Calculations on rock-salt TiN (Fm-3m) with optB88-vdW yield a unit-cell volume (Z = 4) of 76.82 Å³.
With PBE, we obtain for Ba$_3$Bi$_2$Sr (Immm, no. 71) a cell volume V of 537.1 Å³, a number of formula units Z of 2 and a volume per atom of 44.76 Å³.
With PBE, we obtain for Pr2FeS4 (R-3m) a unit-cell volume (hexagonal axes, Z = 6) of 1090 Å³.
Calculations on In2Al2GaSb4As (Imm2) with SevenNet-l3i5 (machine-learned potential) yield a unit cell volume of 624.2 Å³ and a number of formula units Z of 2.